First-principles data

Bi4O6S4 (space group P-1) was studied in r2SCAN+rVV10, where its cell volume V equals 508.2 Å³ and its number of atoms in the cell equals 28.
OPb (space group P4/nmm) was studied in revPBE+D3, where its cell volume V (4 atoms) equals 79.76 Å³.
Within MACE-MPA-0 (machine-learned potential), MnPdSi (space group P-62m) is found to have a cell volume V (Z = 3) of 125.9 Å³ and a volume per atom of 13.98 Å³.
Bi (space group P4/nmm) was studied in SCAN (remark: doubtful), where its cell volume V (2 atoms) equals 68.04 Å³ and its volume per atom equals 34.02 Å³.